First-principles data

- Al5As3N2 in #160: r2SCAN conventional cell volume (hexagonal axes, 30 atoms) 521.7 Å³
- AlCdN3Si in #4: HSEsol conventional cell volume (12 atoms) 133.2 Å³, volume per atom 11.10 Å³
- O6PbTiZn2 in #146: SevenNet-l3i5+D3(BJ) (machine-learned potential) conventional cell volume (hexagonal axes, Z = 3) 342.4 Å³
- orthorhombic SiSe2 in Ibam: revPBE+D3 conventional cell volume (12 atoms) 305.5 Å³
- C2N3Ta4V in #156: vdW-DF conventional cell volume (Z = 1) 110.7 Å³
- AlV2 in #63: r2SCAN conventional cell volume (12 atoms) 166.0 Å³
- Ag6NbTa2 in #166: PBEsol conventional cell volume (hexagonal axes) 449.4 Å³, number of formula units Z 3, volume per atom 16.64 Å³
- Cl6CoCsY in #5: r2SCAN+U+rVV10 conventional cell volume (Z = 2) 582.8 Å³, volume per atom 32.38 Å³
- CuHO6P2 in #155: PBEsol conventional cell volume (hexagonal axes) 220.4 Å³, number of atoms in the cell 30
- B3 BeSe: r2SCAN conventional cell volume (Z = 4) 138.0 Å³
- ZrSe2 in R-3m: LDA conventional cell volume (hexagonal axes, Z = 3) 222.2 Å³
- Ni6SnTa in #123: r2SCAN conventional cell volume 98.25 Å³, number of atoms in the cell 8
- CaCu2Sr3 in #123: WC conventional cell volume 188.7 Å³, number of formula units Z 1, volume per atom 31.44 Å³
- Ir3Ru3V2 in #187: r2SCAN conventional cell volume (8 atoms) 108.8 Å³
- BrLaSe in #14: r2SCAN+rVV10 conventional cell volume 384.7 Å³, number of atoms in the cell 12, volume per atom 32.06 Å³
- C15 ScAl2 in Fd-3m: PBE conventional cell volume 436.8 Å³, number of atoms in the cell 24